First-principles data

formula, space group, method, result, experimental value
cubic Sm3Cu3Sb4, I-43d, PBE, theoretical density 8.21 g/cc; energy relative to competing phases -26 meV per atom, -
monoclinic Ag2Hg7P8Br6, C2/m, r2SCAN, theoretical density 6.82 g/cc; energy relative to competing phases -11 meV per atom; atomisation energy per atom 2.24 eV atom⁻¹, -
NaPbIO6, P42nm, r2SCAN+rVV10, theoretical density 6.64 g/cc; energy relative to competing phases 74 meV per atom; atomisation energy per atom 3.38 eV atom⁻¹, -
tetragonal WTc2O6, P4_2/mnm, r2SCAN, theoretical density 8.04 g/cc; atomisation energy per atom 5.99 eV atom⁻¹; D(EF) 0.085 per eV per atom, -
tetragonal CsCuF4, P4/mbm, r2SCAN, theoretical density 4.81 g/cc; atomisation energy per atom 3.52 eV atom⁻¹, -
orthorhombic UNiBe, Pnma, r2SCAN, theoretical density 11.26 g/cc; energy relative to competing phases 220 meV per atom; atomisation energy per atom 4.73 eV atom⁻¹; D(EF) 0.32 per eV per atom, -
cubic LiCo2Ge, Fm-3m, r2SCAN, theoretical density 7.71 g/cc; energy relative to competing phases 98 meV per atom; atomisation energy per atom 3.80 eV atom⁻¹, -
Ag3SbCl6, C2/m, r2SCAN, theoretical density 4.20 g/cc; energy relative to competing phases 23 meV per atom; atomisation energy per atom 2.67 eV atom⁻¹, -
triclinic Cs4NiO2Br3, P-1, r2SCAN, theoretical density 3.84 g/cc; energy relative to competing phases 49 meV per atom; atomisation energy per atom 3.40 eV atom⁻¹, -
triclinic SrS3O10, P1, r2SCAN+rVV10, theoretical density 2.78 g/cc; energy relative to competing phases 26 meV per atom; atomisation energy per atom 4.58 eV atom⁻¹, -
tetragonal Li2MnFeO4, P-42_1m, r2SCAN+U, theoretical density 4.29 g/cc, -
Tl4V2O7, P-3m1, PBE, theoretical density 6.77 g/cc; energy relative to competing phases -1 meV per atom; atomisation energy per atom 4.86 eV atom⁻¹, Tl4V2O7 (phase not stated): density = 8.21 g/cm³ (292 K)
K3MoO4(OH), Cc, r2SCAN, theoretical density 2.87 g/cc; energy relative to competing phases 10 meV per atom; atomisation energy per atom 4.49 eV atom⁻¹, -
cubic La4Pt3, I-43d, r2SCAN, theoretical density 9.88 g/cc; energy relative to competing phases 11 meV per atom; atomisation energy per atom 5.79 eV atom⁻¹; D(EF) 1.14 per eV per atom, -
CrB2, Fd-3m, PBE, theoretical density 5.70 g/cc; energy relative to competing phases 458 meV per atom; atomisation energy per atom 5.50 eV atom⁻¹; D(EF) 0.53 per eV per atom, "CrB2 (C32, P6/mmm): density = 5 g/cm³"
hexagonal CaTiO2, P-6m2, r2SCAN, theoretical density 4.48 g/cc; energy relative to competing phases 184 meV per atom; atomisation energy per atom 5.94 eV atom⁻¹, -
orthorhombic LiH2AsO4, Fdd2, r2SCAN+rVV10, theoretical density 2.92 g/cc; energy relative to competing phases 53 meV per atom; atomisation energy per atom 4.05 eV atom⁻¹, -
AuSbTe, C2/c, r2SCAN+D4, theoretical density 8.99 g/cc; energy relative to competing phases -40 meV per atom, -
orthorhombic AuAl, Pnma, r2SCAN, theoretical density 10.77 g/cc; energy relative to competing phases 0 meV per atom; atomisation energy per atom 3.91 eV atom⁻¹; D(EF) 0.22 per eV per atom, "AuAl (monoclinic B31, P21/m): density = 10.7 g/cm³"
HgZn(SeCN)4, I-4, r2SCAN, theoretical density 3.66 g/cc; energy relative to competing phases 345 meV per atom; atomisation energy per atom 4.22 eV atom⁻¹, -
orthorhombic AlHSe, Pbca, r2SCAN+rVV10, theoretical density 3.07 g/cc; atomisation energy per atom 3.47 eV atom⁻¹, -
monoclinic BiB3O6, C2, r2SCAN+rVV10, theoretical density 5.18 g/cc; energy relative to competing phases 37 meV per atom; atomisation energy per atom 6.19 eV atom⁻¹, density = 4.9 g/cm³
tetragonal NaMn2FeO4, I-42m, r2SCAN, theoretical density 4.07 g/cc; atomisation energy per atom 4.79 eV atom⁻¹, -
monoclinic RbZnAsO4, P2_1, r2SCAN, theoretical density 4.19 g/cc; energy relative to competing phases -67 meV per atom; atomisation energy per atom 4.09 eV atom⁻¹, -